Calculated properties

crystal, space group, functional, vibrational entropy (50 K) [J/(mol K)], vibrational entropy (100 K) [J/(mol K)], vibrational entropy (200 K) [J/(mol K)], vibrational entropy (298 K) [J/(mol K)], vibrational entropy (600 K) [J/(mol K)], vibrational entropy (1000 K) [J/(mol K)]
CoSbS3, Pnma, r2SCAN, 14.5, 41.5, 96.0, 138.0, 220.0, 282.5